Simulation summary

[r2SCAN+U] CaLaFeTaO6 (Pc), at 600 K: κph ∥ a = 1.9 W/mK, lattice thermal conductivity along [010] = 1.6 W/mK, κph ∥ c = 1.9 W/mK
[r2SCAN] pyrochlore Lu2Sn2O7, at 300 K: lattice thermal conductivity κL = 2.3 W/mK, isotope-pure lattice thermal conductivity (LTC) = 2.3 W/mK, κ_lat (grain size 100 nm) = 1.9 W/mK, phonon thermal diffusivity Dph = 0.90 mm²/s, isochoric heat capacity per unit volume = 2.59 MJ/(m³ K), specific-heat-weighted anharmonic phonon linewidth in percent of frequency = 5.3
[r2SCAN] Zn3ScGaO6 (R3m), at 300 K: κph ∥ a = 24 W/mK, lattice thermal conductivity along [010] = 24 W/mK, κph ∥ c = 11 W/mK
[r2SCAN] Ba2NbWN5 (Cmc21), at 600 K: lattice thermal conductivity κL = 1.9 W/mK, isotope-pure lattice thermal conductivity (LTC) = 1.9 W/mK, κ_lat (grain size 100 nm) = 1.6 W/mK, phonon thermal diffusivity Dph = 0.82 mm²/s, isochoric heat capacity per unit volume = 2.27 MJ/(m³ K), specific-heat-weighted anharmonic phonon linewidth in percent of frequency = 5.1
[r2SCAN] Mg2Se3O8 (C2/c), at 300 K: κph ∥ a = 1.9 W/mK, lattice thermal conductivity along [010] = 1.4 W/mK, κph ∥ c = 1.9 W/mK
[r2SCAN] MgRuSbO6 (P42nm), at 600 K: κph ∥ a = 8.6 W/mK, lattice thermal conductivity along [010] = 8.6 W/mK, κph ∥ c = 11 W/mK
[r2SCAN+U] Sr3CoScO6 (R-3c), at 600 K: lattice thermal conductivity κL = 4.6 W/mK, isotope-pure lattice thermal conductivity (LTC) = 4.6 W/mK, κ_lat (grain size 100 nm) = 3.8 W/mK, phonon thermal diffusivity Dph = 1.5 mm²/s, isochoric heat capacity per unit volume = 2.99 MJ/(m³ K), specific-heat-weighted anharmonic phonon linewidth in percent of frequency = 2.9
[r2SCAN] Ca2ScSbO6 (P21/c), at 600 K: lattice thermal conductivity κL = 3.6 W/mK, isotope-pure lattice thermal conductivity (LTC) = 3.6 W/mK, κ_lat (grain size 100 nm) = 3.0 W/mK, phonon thermal diffusivity Dph = 1.1 mm²/s, isochoric heat capacity per unit volume = 3.17 MJ/(m³ K), specific-heat-weighted anharmonic phonon linewidth in percent of frequency = 4.3
[r2SCAN] MoAl4 (Cm), at 600 K (remark: metallic, and in good metals electrons carry most of the heat; the lattice part leaves out scattering by electrons, so may be too high): κph ∥ a = 2.9 W/mK, lattice thermal conductivity along [010] = 1.7 W/mK, κph ∥ c = 2.4 W/mK
[r2SCAN] famatinite-type Cu3AsSe4, at 300 K: lattice thermal conductivity κL = 4.2 W/mK, isotope-pure lattice thermal conductivity (LTC) = 4.2 W/mK, κ_lat (grain size 100 nm) = 2.4 W/mK, phonon thermal diffusivity Dph = 2.3 mm²/s, isochoric heat capacity per unit volume = 1.85 MJ/(m³ K), specific-heat-weighted anharmonic phonon linewidth in percent of frequency = 3.0 [experiment: thermal conductivity 1.9 W/(m K) (300 K)]
[r2SCAN] CaGaIrO6 (P-31c), at 600 K: κph ∥ a = 2.6 W/mK, lattice thermal conductivity along [010] = 2.6 W/mK, κph ∥ c = 1.6 W/mK
[r2SCAN] LaAlIrO6 (P-31c), at 600 K: κph ∥ a = 2.7 W/mK, lattice thermal conductivity along [010] = 2.7 W/mK, κph ∥ c = 2.2 W/mK
[r2SCAN] CuSi2P3 (Cc), at 300 K: lattice thermal conductivity κL = 25 W/mK, isotope-pure lattice thermal conductivity (LTC) = 25 W/mK, κ_lat (grain size 100 nm) = 7.0 W/mK, phonon thermal diffusivity Dph = 13 mm²/s, isochoric heat capacity per unit volume = 1.91 MJ/(m³ K), specific-heat-weighted anharmonic phonon linewidth in percent of frequency = 0.64
[r2SCAN] rock-salt LuN, at 600 K: lattice thermal conductivity κL = 14 W/mK, isotope-pure lattice thermal conductivity (LTC) = 14 W/mK, κ_lat (grain size 100 nm) = 10 W/mK, phonon thermal diffusivity Dph = 4.6 mm²/s, isochoric heat capacity per unit volume = 2.96 MJ/(m³ K), specific-heat-weighted anharmonic phonon linewidth in percent of frequency = 3.0
[r2SCAN] Ag3In2(PO4)3 (C2/c), at 300 K: κph ∥ a = 0.91 W/mK, lattice thermal conductivity along [010] = 0.75 W/mK, κph ∥ c = 0.86 W/mK
[r2SCAN+U] 6H hexagonal perovskite Ba3Cr2MoO9, at 300 K: κph ∥ a = 6.1 W/mK, lattice thermal conductivity along [010] = 6.1 W/mK, κph ∥ c = 7.1 W/mK
[r2SCAN+U] Sr4CrTaO8 (Cmmm), at 600 K: lattice thermal conductivity κL = 2.3 W/mK, isotope-pure lattice thermal conductivity (LTC) = 2.3 W/mK, κ_lat (grain size 100 nm) = 2.0 W/mK, phonon thermal diffusivity Dph = 0.81 mm²/s, isochoric heat capacity per unit volume = 2.81 MJ/(m³ K), specific-heat-weighted anharmonic phonon linewidth in percent of frequency = 6.9
[r2SCAN+U] YCrTeO6 (P-31c), at 600 K: κph ∥ a = 6.8 W/mK, lattice thermal conductivity along [010] = 6.8 W/mK, κph ∥ c = 4.6 W/mK
[r2SCAN+U] SrLaFeSnO6 (Pc), at 600 K: κph ∥ a = 2.4 W/mK, lattice thermal conductivity along [010] = 2.2 W/mK, κph ∥ c = 2.4 W/mK
[r2SCAN] GaSnO(BO3) (Pnma), at 300 K: lattice thermal conductivity κL = 5.4 W/mK, isotope-pure lattice thermal conductivity (LTC) = 5.6 W/mK, κ_lat (grain size 100 nm) = 3.3 W/mK, phonon thermal diffusivity Dph = 2.3 mm²/s, isochoric heat capacity per unit volume = 2.33 MJ/(m³ K), specific-heat-weighted anharmonic phonon linewidth in percent of frequency = 1.9
[r2SCAN+U] NiVO4 (C2/m), at 300 K: κph ∥ a = 12 W/mK, lattice thermal conductivity along [010] = 13 W/mK, κph ∥ c = 6.5 W/mK
[r2SCAN] MgTi4(PO4)6 (R-3), at 600 K: lattice thermal conductivity κL = 1.9 W/mK, isotope-pure lattice thermal conductivity (LTC) = 1.9 W/mK, κ_lat (grain size 100 nm) = 1.8 W/mK, phonon thermal diffusivity Dph = 0.67 mm²/s, isochoric heat capacity per unit volume = 2.85 MJ/(m³ K), specific-heat-weighted anharmonic phonon linewidth in percent of frequency = 5.9
[r2SCAN] ZnRuO4 (P2/c), at 600 K: κph ∥ a = 2.3 W/mK, lattice thermal conductivity along [010] = 1.9 W/mK, κph ∥ c = 3.9 W/mK
[r2SCAN+rVV10] ZnInGeAs3 (Cm), at 300 K: lattice thermal conductivity κL = 14 W/mK, isotope-pure lattice thermal conductivity (LTC) = 14 W/mK, κ_lat (grain size 100 nm) = 5.8 W/mK, phonon thermal diffusivity Dph = 8.6 mm²/s, isochoric heat capacity per unit volume = 1.61 MJ/(m³ K), specific-heat-weighted anharmonic phonon linewidth in percent of frequency = 0.99
[r2SCAN] PtP2 (Pnnm), at 600 K: lattice thermal conductivity κL = 35 W/mK, isotope-pure lattice thermal conductivity (LTC) = 35 W/mK, κ_lat (grain size 100 nm) = 16 W/mK, phonon thermal diffusivity Dph = 14 mm²/s, isochoric heat capacity per unit volume = 2.45 MJ/(m³ K), specific-heat-weighted anharmonic phonon linewidth in percent of frequency = 0.44
[r2SCAN] Ga3AlN4 (Cm), at 300 K: lattice thermal conductivity κL = 140 W/mK, isotope-pure lattice thermal conductivity (LTC) = 150 W/mK, κ_lat (grain size 100 nm) = 33 W/mK, phonon thermal diffusivity Dph = 55 mm²/s, isochoric heat capacity per unit volume = 2.52 MJ/(m³ K), specific-heat-weighted anharmonic phonon linewidth in percent of frequency = 0.30
[r2SCAN] Mg2Sc3CrS8 (R-3m), at 600 K: lattice thermal conductivity κL = 5.4 W/mK, isotope-pure lattice thermal conductivity (LTC) = 5.4 W/mK, κ_lat (grain size 100 nm) = 3.3 W/mK, phonon thermal diffusivity Dph = 2.8 mm²/s, isochoric heat capacity per unit volume = 1.92 MJ/(m³ K), specific-heat-weighted anharmonic phonon linewidth in percent of frequency = 2.3
[r2SCAN] Zr2RuPtSb2 (I-42d), at 300 K: κph ∥ a = 12 W/mK, lattice thermal conductivity along [010] = 12 W/mK, κph ∥ c = 10 W/mK
[r2SCAN] HfZrO4 (P-1), at 300 K: lattice thermal conductivity κL = 10 W/mK, isotope-pure lattice thermal conductivity (LTC) = 10 W/mK, κ_lat (grain size 100 nm) = 6.8 W/mK, phonon thermal diffusivity Dph = 3.7 mm²/s, isochoric heat capacity per unit volume = 2.68 MJ/(m³ K), specific-heat-weighted anharmonic phonon linewidth in percent of frequency = 1.5
[r2SCAN] GeSi (P-6m2), at 300 K: κph ∥ a = 92 W/mK, lattice thermal conductivity along [010] = 92 W/mK, κph ∥ c = 63 W/mK
[r2SCAN+rVV10] CsLuS2 (R-3m), at 300 K: lattice thermal conductivity κL = 4.3 W/mK, isotope-pure lattice thermal conductivity (LTC) = 4.3 W/mK, κ_lat (grain size 100 nm) = 3.0 W/mK, phonon thermal diffusivity Dph = 3.0 mm²/s, isochoric heat capacity per unit volume = 1.43 MJ/(m³ K), specific-heat-weighted anharmonic phonon linewidth in percent of frequency = 1.6
[r2SCAN+rVV10] Gd2TeS2 (P-3m1), at 300 K: lattice thermal conductivity κL = 3.7 W/mK, isotope-pure lattice thermal conductivity (LTC) = 3.8 W/mK, κ_lat (grain size 100 nm) = 2.6 W/mK, phonon thermal diffusivity Dph = 2.6 mm²/s, isochoric heat capacity per unit volume = 1.45 MJ/(m³ K), specific-heat-weighted anharmonic phonon linewidth in percent of frequency = 1.5